Calculated properties

With r²SCAN+rVV10 with HSE06 band edges, we obtain for MoS₂/Mo₀.₇₅W₀.₂₅Se₂ bilayer (remark: this method failed a lab check: barrier for holes) a valence band offset Ev(Mo₀.₇₅W₀.₂₅Se₂) − Ev(MoS₂) of 0.705 eV. Calculations on GdCo₉Si₂ (I4₁/amd) with r2SCAN yield a fractional change in magnetic moment per fractional change in volume of 0.84 and a bulk modulus B of 149 GPa. Calculations on NiTeO₄ (P2₁/c) with HSE06 yield a high-frequency dielectric constant of 4.30, a real part of the refractive index of 2.07, an optical anisotropy Δn of 0.090, an optical reflectivity at photon energies below Eg of 0.122 and a high-frequency polarizability α∞ of 8.26 Å³ per formula unit. With r²SCAN+rVV10, we obtain for Cs₂ReBr₂Cl₄ (I4/mmm) an energy above hull (E_hull) of 2 meV/atom, an atomisation energy per atom of 3.54 eV/atom, a ρ of 4.53 g/cm^3 and a formation energy with SOC of -1.560 eV/atom. With r2SCAN, we obtain for In₂GaP₃ (I4̄m2) a shear modulus μ of 40 GPa and a Young's modulus E of 101 GPa. With r²SCAN with hybrid band edges, we obtain for amorphous Lu0.7Al0.3O1.5 on GaN (remark: a learned potential made the glass; this method failed a lab check: barrier for electrons) a CBO (Lu₀.₇Al₀.₃O₁.₅ minus GaN) of 1.783 eV. With r2SCAN, we obtain for VSn₂ (Fddd) an avg. on-site spring constant k of V of 137 N/m and an avg. on-site spring constant k of Sn of 89 N/m. Calculations on Na₃Ag₃Sb₂ (R3̄m) with PET-OMat-S+D3(BJ) (machine-learned potential) yield a V/N of 24 Å³ per atom. Calculations on substitutional Mn on the Sc site (Mn_{Sc}) in B-type scandium(III) oxide (C2/m) (Wyckoff 4i, x = 0.47, y = 0, z = 0.18, growth conditions giving the defect its lowest formation energy) with r²SCAN with HSE06 band edges (remark: further charges may be stable) yield an E_form at the VBM (q = +1) of -2.18 eV and an E_form at the VBM (q = -1) of 3.55 eV. With r2SCAN, we obtain for CaRh₂Ga₃ (P6/mmm) a theoretical band gap of 0.0 eV. With optB88-vdW, we obtain for TbIG (Ia3̄d) (remark: 4f moments left out) a Fe spin moment of 3.51 μ_B. With r2SCAN, we obtain for Mn₂IrSi (I4̄m2) a shear modulus μ of 70.2 GPa, a Young's modulus E of 185 GPa, a Poisson's ratio σ of 0.31, a ρ of 10.4 g/cm^3, a bulk modulus B of 165 GPa and an A^U of 0.93. With r²SCAN+rVV10, we obtain for Nb2Te3Se (P-6m2) a Nb 4d orbital occupancy per atom of 4.2, a mean energy of the filled niobium 4d states measured from the Fermi level of -2.42 eV, a Te 5s orbital occupancy per atom of 1.8, a mean energy of the filled tellurium 5s states measured from the Fermi level of -11.06 eV, a Te 5p orbital occupancy per atom of 4.2 and a mean energy of the filled tellurium 5p states measured from the Fermi level of -2.68 eV. Calculations on NbN2F5 (Imm2) with r²SCAN and r²SCAN+rVV10 yield a largest ωLO among the polar modes of 2416 cm^-1. Calculations on Ti₂CoH₂ (I4/mmm) with PBEsol yield a V/N of 9 Å³ per atom. With DD-RSH-CAM, we obtain for substitutional Li on the Cd site (Li_{Cd}) in Cd₂(SO₄)(OH)₂ (C2/c) (remark: further charges may be stable) a (-1/0) charge transition level above the VBM of 2.61 eV and a (-1/0) charge transition level below the CBM of 4.31 eV. With r2SCAN, we obtain for Ag₈AuZn₂ (C2/m) a shear modulus μ of 26.1 GPa, a Young's modulus E of 72.5 GPa, a Poisson's ratio σ of 0.39, a ρ of 10.7 g/cm^3, a bulk modulus B of 109 GPa and an A^U of 2.3. With r²SCAN with HSE06 band edges, we obtain for substitutional Al on the Si site (Al_{Si}) in dibarium silicide (Pnma) a no. of unpaired electrons for defect charge 0 of 1. Calculations on hcp Fe (P63/mmc) (+3% uniaxial strain along [1-100], other dimensions held) with HSE06 yield an electronic density of states near the Fermi level (within about 0.2 eV) of 0.847 states/eV per atom, an average band velocity magnitude at EF of 5.008 10⁵ m/s, a ΔE vs. the undeformed cell of 16.85 meV/atom and a uniaxial tensile stress (negative in compression) of 17.63 GPa. With r²SCAN+U, we obtain for Gd₃YFe₄O₁₂ (Pm) an effective valence band density of states (300 K) of 1.1e+20 per cm³, an energy offset ΔE to the next same-spin valence band of 0.00 eV and an energy offset to the valence-band maximum of the other spin channel of 0.00 eV. With r²SCAN+rVV10, we obtain for C₂₀H₁₂F₄N₂ (P2₁/c) a F 2p orbital occupancy per atom of 5.2 and a F 2p-band center vs. VBM (occupied states) of -6.42 eV. With PET-OMat-S (machine-learned potential), we obtain for AgGa₂AsSe₂ (I4̄m2) an E_f of -0.4 eV/atom. Calculations on NbV₈Al₂ (C2/m) with r2SCAN yield a free-carrier plasma frequency of 1.82 eV, a root-mean-square Fermi velocity of 1.47 ×10⁵ m/s, an electrical resistivity times electron MFP of 24.0 ×10⁻¹⁶ Ω m², a plasma frequency along the direction where it is lowest of 1.59 eV, a maximum plasma frequency of 2.10 eV and a product of bulk resistivity and mean free path (ρ0λ) along the optimal axis of 19.8 ×10⁻¹⁶ Ω m². With r2SCAN, we obtain for Fe₈Co₂Ga (C2/m) an iron 3d density of states at the Fermi energy per eV per iron atom of 0.42, a cobalt 3d density of states at the Fermi energy per eV per cobalt atom of 0.27, a gallium 4s density of states at the Fermi energy per eV per gallium atom of 0.054 and a gallium 4p density of states at the Fermi energy per eV per gallium atom of 0.21. Calculations on La3Rh2Ge4 (C2/m) with r2SCAN yield a B0 of 87 GPa. Calculations on CaY₂BiO₆ (R3) with r2SCAN yield an E_f of -2.9 eV/atom. With r2SCAN, we obtain for HfZrW₄ (F4̄3m) (remark: metallic, and in good metals electrons carry most of the heat) an electronic thermal conductivity from the Wiedemann–Franz law at 300 K of 66 W/mK, a Pugh ratio (K/G) of 2.33, a P-wave velocity VP of 4.85 km/s, a transverse wave speed cT of 2.53 km/s, a mean sound velocity vm of 2.83 km/s, a characteristic Debye temperature Θ of 320 K and a lower limit of lattice thermal conductivity of 0.79 W/mK. With r2SCAN, we obtain for a Zr₃N(21̄1̄1) slab (P3̄1m) a surface energy per unit area of 1.8 J/m². With r²SCAN+rVV10, we obtain for Nb₃Si₂ (100) (P4/mbm) on a Ba₃W₂O₉ (112̄3) (R3̄c) substrate (remark: this method failed a lab check: work of separation) a work of separation W_sep of 1.85 J/m². With r2SCAN, we obtain for Ba₃Mg₄Zn₄ (I4̄3m) a Vzz at the Ba nucleus of -6.30 ×10²¹ V/m², an EFG asymmetry parameter η at the Ba site of 0.00, an absolute value of the nuclear quadrupole coupling constant of barium of 35.9 MHz, a highest-frequency Ba NQR line of 18.0 MHz, a Vzz at the Mg nucleus of -0.45 ×10²¹ V/m² and an EFG asymmetry parameter η at the Mg site of 0.00. With HSE06, we obtain for CsRbCdSiSe₄ (C2/c) a theoretical direct band gap of 2.59 eV. With r2SCAN, we obtain for Sr2CaSn5 (Cmcm) an imaginary dielectric function ε2 (interband only) at 3 eV of 13 and an imaginary dielectric function ε2 (interband only) at 5 eV of 6.1.